compound, space group, case, theory, result
LaAuAl₃, I4mm, -, DFT (r2SCAN), width of hyperbolic range 0.00 eV; mean interband ε2 from 800 to 2500 nm 35
Zr5Ge1.5Sb1.5, P63/mcm, random alloy, DFT (r2SCAN), mixing energy 4.5 meV/atom; interaction parameter 0.048 eV per shared site; net spin moment 0.00 μB/atom; density 7.31 g/cm³; volume above Vegard's law 0.2 %